* cubic K₃AlF₆: HSE06 calculated smallest direct band-gap energy E_g,dir 8.71 eV, calculated energy gap including spin-orbit interaction 8.70 eV
* Cs₂OsBr₂Cl₄ (I4/mmm): HSE06 calculated smallest direct band-gap energy E_g,dir 1.59 eV
* Tl2Fe2Br7 (Cm): HSE06 calculated smallest direct band-gap energy E_g,dir 2.48 eV, calculated energy gap including spin-orbit interaction 2.37 eV
* P₂Te₃O₁₄ (R-3m): HSE06 calculated smallest direct band-gap energy E_g,dir 2.70 eV